First-principles data

Sc2MoSi2 in P4/mbm
functional: DFT (PBEsol)
average energy of a set of vacancies: 2.89 eV

tetragonal Sc₂MgCu₂ in P4/mbm, #127
functional: r2SCAN meta-GGA
average energy of a set of vacancies: 1.49 eV

orthorhombic Ti₂GaGe₃ in Amm2, #38
functional: r2SCAN meta-GGA
average energy of a set of vacancies: 1.31 eV

C40 TaSi2 in P6422
functional: r2SCAN meta-GGA
average energy of a set of vacancies: 2.05 eV